Calculated properties

[DFT (PBEsol)] AlO4Ta (I41/amd): volume of the conventional unit cell (24 atoms) = 253.7 Å³, volume per atom = 10.57 Å³
[r2SCAN+rVV10] Au2CaCl8 (C2/c): volume of the conventional unit cell (Z = 4) = 1188 Å³, volume per atom = 27.01 Å³
[SevenNet-l3i5 (machine-learned potential)] Ni3Al (P63/mmc): volume of the conventional unit cell = 89.94 Å³, number of atoms in the cell = 8
[DFT (r2SCAN)] Mg6RuZn12 (R-3): volume of the conventional unit cell (hexagonal axes, 57 atoms) = 938.2 Å³
[DFT (PBEsol)] AlBP2 (P-4m2): volume of the conventional unit cell = 62.77 Å³, number of formula units Z = 1, volume per atom = 15.69 Å³
[DFT (PBE)] Sn2CSi (R3m): volume of the conventional unit cell (hexagonal axes) = 269.5 Å³, number of atoms in the cell = 12
[DFT (r2SCAN)] Fe4Co4SiGe3 (P-1) (remark: doubtful: this method may have relaxed the cell to another structure than the given one): volume of the conventional unit cell = 284.1 Å³, number of atoms in the cell = 24, volume per atom = 11.84 Å³
[PET-MAD-S 1.6 (machine-learned potential)] Ta2WNb3 (Amm2): volume of the conventional unit cell (12 atoms) = 213.3 Å³, volume per atom = 17.77 Å³
[r2SCAN+rVV10] CdCu2S8Sn3 (P4332): volume of the conventional unit cell (56 atoms) = 1149 Å³, volume per atom = 20.52 Å³
[DFT (r2SCAN)] CsSnI3 (P4/mbm): volume of the conventional unit cell (Z = 2) = 476.5 Å³
[DFT (r2SCAN)] ordered Hg0.2Zn0.8Se0.8Te0.2 (Imm2): volume of the conventional unit cell (20 atoms) = 501.1 Å³, volume per atom = 25.06 Å³
[SevenNet-l3i5 (machine-learned potential)] C8NbTaW2Zr4 (P-1): volume of the conventional unit cell = 191.1 Å³, number of formula units Z = 1, volume per atom = 11.95 Å³
[DFT (PBE)] Y4Sb2S3 (P-6m2): volume of the conventional unit cell = 247.7 Å³, number of formula units Z = 1, volume per atom = 27.53 Å³
[hybrid DFT (HSE06)] CuSO4·5H2O (P-1): volume of the conventional unit cell = 372.1 Å³, number of atoms in the cell = 42
[OFR2] CoNNi2Pd (P4/mmm): volume of the conventional unit cell (Z = 1) = 53.11 Å³
[OFR2] orthorhombic SiS2 (Ibam): volume of the conventional unit cell = 302.5 Å³, number of formula units Z = 4
[hybrid DFT (HSE06)] C2N3Ta2W3 (P3m1): volume of the conventional unit cell (10 atoms) = 104.3 Å³
[SevenNet-l3i5 (machine-learned potential)] CHfN2Ti2 (P3m1): volume of the conventional unit cell = 63.66 Å³, number of atoms in the cell = 6
[PET-OMat-S (machine-learned potential)] IrMoTaTi (F-43m): volume of the conventional unit cell = 254.3 Å³, number of formula units Z = 4
[rev-vdW-DF2] TaNb2WSe8 (Imm2): volume of the conventional unit cell = 510.4 Å³, number of atoms in the cell = 24
[rVV10] Sn4SSeTe2 (Pm): volume of the conventional unit cell (8 atoms) = 249.1 Å³, volume per atom = 31.13 Å³
[DFT (r2SCAN)] C4In3Ta6 (R-3m): volume of the conventional unit cell (hexagonal axes) = 596.7 Å³, number of atoms in the cell = 39, volume per atom = 15.30 Å³
[PET-MAD-S 1.6 (machine-learned potential)] CdCu3Ti8 (C2/m): volume of the conventional unit cell = 383.4 Å³, number of formula units Z = 2
[DFT (r2SCAN)] Al2GaN3 (I4/mmm): volume of the conventional unit cell = 103.6 Å³, number of formula units Z = 2